Q: What does DFT-r2SCAN give for Zn6PdRh (Fmmm)?
A: The ΔHf is -0.29 eV per atom.

Q: What does r²SCAN+U give for NiMnO3H (Cmc2_1)?
A: The 1D u_rms(Ni) at 298 K is 0.066 angstrom, the 1D u_rms(Mn) at 298 K is 0.065 angstrom, the 1D u_rms(O) at 298 K is 0.075 angstrom and the 1D u_rms(H) at 298 K is 0.127 angstrom.

Q: What does DFT-r2SCAN give for Ni3Sn-type SnMn3?
A: The mean Mn Bader volume is 14.3 Å^3 and the mean Sn Bader volume is 23.0 Å^3.

Task: estimate the DFT-r2SCAN result for La2ScRh4Sb3 (P-4m2).
Answer: d ln M/d ln V 4.04 and modulus of hydrostatic compression 116 GPa

Q: What does DFT-r2SCAN give for BaRhGa3 (Imma)?
A: The imaginary part of the dielectric constant due to interband transitions at 0.5 eV is 22, the imaginary part of the dielectric constant due to interband transitions at 0.75 eV is 27, the imaginary part of the dielectric constant due to interband transitions at 1 eV is 28, the imaginary part of the dielectric constant due to interband transitions at 1.25 eV is 25, the imaginary part of the dielectric constant due to interband transitions at 1.5 eV is 24 and the imaginary part of the dielectric constant due to interband transitions at 2 eV is 27.

Task: estimate the DFT-HSE06 result for Ir3RuSr8 (Pm-3m).
Answer: volume 31.7 Å^3/atom

Q: What does r²SCAN+rVV10 give for TaDy2NaO6 (R3)?
A: The volume is 13.2 Å^3/atom.

Q: What does DFT-r2SCAN give for a Bi_Pd center in Pd3V (Pm-3m) (1/24 substitution)?
A: The mean density of states in a window of roughly ±0.4 eV centred on EF is 0.725 states/eV per atom, the spin polarisation in the vicinity of the Fermi level is 66.65 %, the total spin moment per cell is 15.13 Bohr magnetons and the largest single-site spin moment (m_max) is 1.972 Bohr magnetons.